EuBN2 (space group R-3c) by r2SCAN -> small-sphere absorption in water over the 400–700 nm range 9.4 μm²/μm³, small-sphere absorption in water over the 700–1350 nm range 13 μm²/μm³
Al1 Ir1 Rh1 Zr1 (space group No. 216) by r2SCAN -> small-sphere absorption in water over the 400–700 nm range 11 μm²/μm³, small-sphere absorption in water over the 700–1350 nm range 6.6 μm²/μm³
B2 Pd1 Pt2 (space group No. 9) by r2SCAN -> small-sphere absorption in water over the 400–700 nm range 12 μm²/μm³, small-sphere absorption in water over the 700–1350 nm range 5.4 μm²/μm³
C1 Ti1 V1 (space group No. 62) by r2SCAN -> small-sphere absorption in water over the 400–700 nm range 12 μm²/μm³, small-sphere absorption in water over the 700–1350 nm range 5.1 μm²/μm³
romarchite (SnO) by r²SCAN+rVV10 -> small-sphere absorption in water over the 400–700 nm range 2.9 μm²/μm³, small-sphere absorption in water over the 700–1350 nm range 0.00 μm²/μm³
Ag2 La1 Mg1 (space group No. 166) by r2SCAN -> small-sphere absorption in water over the 400–700 nm range 29 μm²/μm³, small-sphere absorption in water over the 700–1350 nm range 6.4 μm²/μm³
Ge1 S3 Se4 Y8 (space group No. 166) by r2SCAN -> small-sphere absorption in water over the 400–700 nm range 31 μm²/μm³, small-sphere absorption in water over the 700–1350 nm range 13 μm²/μm³
ordered Mg2.5Zn0.5Au (space group No. 55) by r2SCAN -> small-sphere absorption in water over the 400–700 nm range 11 μm²/μm³, small-sphere absorption in water over the 700–1350 nm range 1.8 μm²/μm³